First-principles data

| Formula | Space group | Method | Result |
|---|---|---|---|
| NiZr2S4 | No. 8 | DFT (r2SCAN) | mean phonon frequency 226 cm-1; Debye temperature of the mean phonon frequency 434 K; widest phonon gap 7 cm-1; zero point energy 42.1 meV/atom; isochoric specific heat at 298 K 0.423 J/(g K) |
| LuNbO4 | No. 13 | DFT (r2SCAN) | mean phonon frequency (Lu) 129 cm-1; mean phonon frequency (Nb) 265 cm-1; mean phonon frequency (O) 449 cm-1 |
| GeSeS | No. 14 | r²SCAN+rVV10 | mean phonon frequency (Ge) 206 cm-1; mean phonon frequency (Se) 141 cm-1; mean phonon frequency (S) 250 cm-1 |
| Hf2FePtSb2 | No. 122 | DFT (r2SCAN) | mean phonon frequency (Hf) 132 cm-1; mean phonon frequency (Fe) 238 cm-1; mean phonon frequency (Pt) 125 cm-1; mean phonon frequency (Sb) 157 cm-1 |
| SrMg2Au | No. 63 | DFT (r2SCAN) | mean phonon frequency (Sr) 95 cm-1; mean phonon frequency (Mg) 190 cm-1; mean phonon frequency (Au) 67 cm-1 |
| Zn3Fe8GaO16 | No. 6 | r²SCAN+U | mean phonon frequency (Zn) 183 cm-1; mean phonon frequency (Fe) 242 cm-1; mean phonon frequency (Ga) 238 cm-1; mean phonon frequency (O) 441 cm-1 |
| SrCaAl4O8 | No. 44 | DFT (r2SCAN) | mean phonon frequency (Sr) 103 cm-1; mean phonon frequency (Ca) 214 cm-1; mean phonon frequency (Al) 492 cm-1; mean phonon frequency (O) 473 cm-1 |
| La2Cu2O5 | No. 84 | DFT (r2SCAN) | mean phonon frequency (La) 139 cm-1; mean phonon frequency (Cu) 209 cm-1; mean phonon frequency (O) 375 cm-1 |
| clinopyroxene NaGe2VO6 | - | r²SCAN+U | mean phonon frequency (Na) 188 cm-1; mean phonon frequency (Ge) 301 cm-1; mean phonon frequency (V) 291 cm-1; mean phonon frequency (O) 474 cm-1 |
| CaCrF5 | No. 15 | r²SCAN+U | mean phonon frequency (Ca) 232 cm-1; mean phonon frequency (Cr) 347 cm-1; mean phonon frequency (F) 294 cm-1 |
| MgFeTeO6 | P312 | r²SCAN+U | mean phonon frequency (Mg) 248 cm-1; mean phonon frequency (Fe) 307 cm-1; mean phonon frequency (Te) 240 cm-1; mean phonon frequency (O) 464 cm-1 |
| NiGeSbO6 | No. 163 | r²SCAN+U | mean phonon frequency (Ni) 200 cm-1; mean phonon frequency (Ge) 254 cm-1; mean phonon frequency (Sb) 216 cm-1; mean phonon frequency (O) 466 cm-1 |
| Sc2V3O8 | No. 2 | r²SCAN+U | mean phonon frequency (Sc) 281 cm-1; mean phonon frequency (V) 301 cm-1; mean phonon frequency (O) 443 cm-1 |
| BaFeSi4O10 | P21212 | r²SCAN+U | mean phonon frequency (Ba) 90 cm-1; mean phonon frequency (Fe) 211 cm-1; mean phonon frequency (Si) 603 cm-1; mean phonon frequency (O) 504 cm-1 |
| MnFe15 | No. 221 | DFT (r2SCAN) | mean phonon frequency (Mn) 203 cm-1; mean phonon frequency (Fe) 220 cm-1 |
| Cd2GeP4 | No. 62 | DFT (r2SCAN) | mean phonon frequency (Cd) 94 cm-1; mean phonon frequency (Ge) 193 cm-1; mean phonon frequency (P) 290 cm-1 |